compound	space group	functional	vibrational entropy (50 K) [J/(mol K)]	vibrational entropy (100 K) [J/(mol K)]	vibrational entropy (200 K) [J/(mol K)]	vibrational entropy (298 K) [J/(mol K)]	vibrational entropy (600 K) [J/(mol K)]	vibrational entropy (1000 K) [J/(mol K)]
HgNa₄P₂	R3̄m	r2SCAN+rVV10	35.0	95.9	191.1	254.8	373.1	461.3